Crystal, Space group, Method, Lightness (L*), Redness (a*), b* (CIELAB color), C*_ab
hexagonal Hf₂PtP₂, P6₃/mmc, DFT (r2SCAN), 76, 1, 1, 1